First-principles data

When Ga₃Al₄P₄As₃ (R3m, rhombohedral) is calculated with mTASK, the computed largest spacing between adjacent energy levels near the Fermi level is 2.367 eV and the computed energy of the lowest unoccupied state relative to the highest occupied state is 2.367 eV.
We ran HSEsol on a neutral Ge-on-Si antisite defect (Ge_Si) in ordered Sn₀.₂₅Si₀.₂₅Ge₀.₅ (Pmc2₁, orthorhombic) (cell size N_atoms = 32) and found that its computed largest spacing between adjacent energy levels near the Fermi level is 0.351 eV and its computed energy of the lowest unoccupied state relative to the highest occupied state is 0.351 eV.
When ordered Ba₀.₅Ca₀.₅O (Pnma, orthorhombic) is calculated with HSE06, the computed largest spacing between adjacent energy levels near the Fermi level is 4.267 eV and the computed energy of the lowest unoccupied state relative to the highest occupied state is 4.267 eV.
When CoB₂SnO₆ (R3̄, rhombohedral) is calculated with r²SCAN0, the computed largest spacing between adjacent energy levels near the Fermi level is 5.931 eV, the computed energy of the lowest unoccupied state relative to the highest occupied state is 5.931 eV and the largest local spin magnetic moment μ_spin is 2.761 Bohr magnetons.